Zn3TiSn2N6 (Pmc2_1, #26) | r2SCAN | unit cell volume (24 atoms) 310.1 Å³ | volume per atom 12.92 Å³